Calculated properties

Task: estimate the HSE06 with spin–orbit coupling result for Sr<sub>3</sub>Al<sub>2</sub>As<sub>4</sub> [No. 15].
Answer: intrinsic charge-carrier density (n<sub>i</sub>, 900 K) 1.4e+15 per cm³

Q: What does r²SCAN with spin–orbit coupling give for Ag<sub>3</sub>AsSe<sub>4</sub> [No. 121] (remark: The undoped crystal's own electrons and holes change the coefficient by 10 μV/K or more up to 10¹⁹ per cm³ at 300 K, up to 10²⁰ at 600 K and up to 10²⁰ at 900 K, and the second set's often at heavier doping and lower temperature too. Those values, of which some even have their sign reversed, hang on the gap, and on giving electrons and holes the same relaxation time. r2SCAN usually makes a gap too narrow. HSE06 gives these bands a gap of 0.56 eV)?
A: The intrinsic charge-carrier density (n<sub>i</sub>, 300 K) is 9.2e+17 per cm³, the intrinsic charge-carrier density (n<sub>i</sub>, 600 K) is 6.5e+18 per cm³ and the intrinsic charge-carrier density (n<sub>i</sub>, 900 K) is 2.9e+19 per cm³.

Q: What does r²SCAN with spin–orbit coupling give for WMo2Te2Se4 [P3m1] (remark: The undoped crystal's own electrons and holes change the coefficient by 10 μV/K or more up to 10¹⁹ per cm³ at 600 K and up to 10²⁰ at 900 K, and the second set's often at heavier doping and lower temperature too. Those values, of which some even have their sign reversed, hang on the gap, and on giving electrons and holes the same relaxation time. r2SCAN usually makes a gap too narrow. HSE06 gives these bands a gap of 0.69 eV)?
A: The intrinsic charge-carrier density (n<sub>i</sub>, 300 K) is 1.1e+15 per cm³, the intrinsic charge-carrier density (n<sub>i</sub>, 600 K) is 7.1e+17 per cm³ and the intrinsic charge-carrier density (n<sub>i</sub>, 900 K) is 8.2e+18 per cm³.

Task: estimate the r²SCAN with spin–orbit coupling result for NdZnAsO [P4/nmm] (remark: The undoped crystal's own electrons and holes change the coefficient by 10 μV/K or more up to 10¹⁸ per cm³ at 900 K, and the second set's often at heavier doping and lower temperature too. Those values hang on the gap, and on giving electrons and holes the same relaxation time. r2SCAN usually makes a gap too narrow. In the DFT code and without spin-orbit coupling, HSE06 gives these bands a gap of 1.61 eV).
Answer: intrinsic charge-carrier density (n<sub>i</sub>, 600 K) 9.3e+14 per cm³ and intrinsic charge-carrier density (n<sub>i</sub>, 900 K) 6.7e+16 per cm³